DFT results

| crystal | symmetry | system | theory | remark | result |
|---|---|---|---|---|---|
| ZrCuP | I4/mmm, no. 139 | - | r2SCAN meta-GGA | - | colour CIELAB (L*) 74; colour CIELAB (a*) -4; colour CIELAB (b*) 2; colour CIELAB (C*) 4 |
| BiMnInO6 | P-31c, no. 163 | - | r2SCAN+U | - | bulk modulus 165 GPa |
| ordered Al0.5In0.5O | I4mm, no. 107 | ε_[110] = +1%, uniaxial | r2SCAN+D4 | - | static dielectric constant 9.3 |
| Mn3Fe | Pmmm | - | r2SCAN meta-GGA | not an altermagnet | spin polarisation of a current along its best direction 0.00 %; largest altermagnetic splitting 0.00 eV; mean altermagnetic splitting 0.000 eV |
| Ga2TiF6 | C2/m, no. 12 | - | r2SCAN+U+rVV10 | - | nearest neighbours (Ti–F) 1.87 Å; nearest neighbours (Ga–F) 2.16 Å |
| Au8Si | I4/mmm, no. 139 | - | r2SCAN meta-GGA | elastically unstable | elastic constant (C11) 155 GPa; elastic constant (C12) 137 GPa; elastic constant (C13) 145 GPa; elastic constant (C33) 153 GPa; elastic constant (C44) 16.7 GPa; elastic constant (C66) -1.7 GPa |
| LiMg2RhF8 | P-421m | (001) surface | r2SCAN meta-GGA | - | surface energy 0.68 J/m² |
| La3ZnAlS7 | P63, no. 173 | - | r2SCAN meta-GGA | - | electron Frohlich coupling 2.36; electron polaron binding 79 meV; electron polaron mass 2.0 m_e; hole Frohlich coupling 2.29; hole polaron binding 77 meV; hole polaron mass 1.9 m_e |
| ZrPd3Zn2 | P4/mmm | - | r2SCAN meta-GGA | - | net magnetic moment 0.00 μB per atom |
| LiPb2YTe4 | P2/m, no. 10 | - | r2SCAN+rVV10 | - | computed least direct gap with spin-orbit coupling 0.53 eV |
| Mg2SnSiP4 | I-4, no. 82 | (001)-oriented surface, outermost layer half a layer of MgSn, subsurface 2 P, from the bulk band edges | r2SCAN meta-GGA | - | surface ionization energy 5.77 eV |
| ordered Hf0.5Zr0.5O2 | Pc, no. 7 | Al-vacancy pair (Al_Zr–Vac_O), ordered alloy phase | r2SCAN meta-GGA | - | metastable transition level above valence band (-2/-3) 4.48 eV |
| CsS3 | P-1 | electrons | r2SCAN+SOC | - | highest power factor over relaxation time (300 K) 4.6 ×10¹⁰ W/(m K² s); highest power factor over relaxation time (600 K) 7.4 ×10¹⁰ W/(m K² s); highest power factor over relaxation time (900 K) 11 ×10¹⁰ W/(m K² s) |
| Zr5TaZn4 | P4/mmm, no. 123 | - | r2SCAN meta-GGA | - | volume 18.9 Å³ per atom |
| ScAl3N4 | Cm | - | r2SCAN meta-GGA | - | bulk over shear modulus 2.08; longitudinal sound speed 9.60 km/s; transverse sound speed 5.20 km/s; mean sound speed 5.80 km/s; Debye temperature 769 K; minimum lattice thermal conductivity 2.2 W/(m K) |
| Mg3IrO6 | R-3 | - | r2SCAN meta-GGA | - | electron density of states mass 4.9 m_e; effective density of conduction states at 300 K 2.7e+20 per cm³; distance to the next conduction band of its spin 0.00 eV; distance to the conduction bottom of the other spin 0.15 eV; hole mass 3.2 m_e; hole density of states mass 8.0 m_e |
| Y12Co6Al | Im-3, no. 204 | - | r2SCAN meta-GGA | - | site moments (Y) -0.13 μB; site moments (Co) 1.04 μB |
| La2NiAgZn | P21/m, no. 11 | (001)-oriented surface, film thickness 20.7 Å | WC | - | computed band gap 0.00 eV |
| KNiTc2O8 | C2/m, no. 12 | - | r2SCAN+U | - | states at the Fermi level 0.27 per eV per atom |
| CuZnGe | F-43m, no. 216 | - | rev-vdW-DF2 | - | lowest optical phonon at the zone centre (negative if imaginary) 138.4 cm⁻¹ |
| SiTeO5 | P21/c, no. 14 | - | r2SCAN+rVV10 | - | net magnetic moment 0.00 μB per atom |
| WS2/WSeTe bilayer | - | - | HSE06 with r2SCAN's spin-orbit shift | - | computed lower sheet's gap 1.493 eV; computed upper sheet's gap 2.044 eV |
| DyNi10Si2 | P4/nmm, no. 129 | - | r2SCAN meta-GGA | - | mean Bader charge (Dy) 1.64 e; mean Bader charge (Ni) -0.24 e; mean Bader charge (Si) 0.37 e |
| W8Mo | I4/mmm, no. 139 | - | r2SCAN meta-GGA | - | absorption of a small sphere in water (400 to 700 nm) 10 μm²/μm³; absorption of a small sphere in water (700 to 1350 nm) 5.5 μm²/μm³ |
| Pd4Cu5Sb | P-1, no. 2 | - | r2SCAN meta-GGA | - | net magnetic moment 0.00 μB per atom |
| Ba2Bi2O5(100) with a SrCO3(001) overlayer | - | - | r2SCAN+rVV10 with HSE06 band edges | - | valence offset (film less substrate) -0.719 eV; conduction offset (film less substrate) 2.95 eV |
| Hg4TeSe2S | I-42m, no. 121 | - | r2SCAN+rVV10 | - | net magnetic moment 0.00 μB per atom |
| amorphous SnInSiHfOx (Sn:In:Si:Hf = 37:31:23:9) | - | - | r2SCAN+rVV10 | a learned potential made the glass; this method failed its lab check; its conductivities tend to be low | Allen-Feldman thermal conductivity (600 K) 0.784 W/(m K) |
| KHgRuCl6 | P312, no. 149 | - | r2SCAN+rVV10 | - | field gradient Vzz (Cl) -14.6 ×10²¹ V/m²; quadrupole coupling size (Cl) 28.8 MHz; highest NQR line (Cl) 16.0 MHz |
| C14H6Cl2CuN2O8 | P-1, no. 2 | - | HSE06 hybrid DFT | - | sizes of the largest moments within atomic spheres (Cu) 0.75 μB |
| Ag2In2TeSe3 | C2, no. 5 | - | r2SCAN+rVV10 | - | computed band gap 0.41 eV |
| Sr2CaTeO6 | P21/c | - | r2SCAN meta-GGA | - | distance to the next valence band 0.00 eV |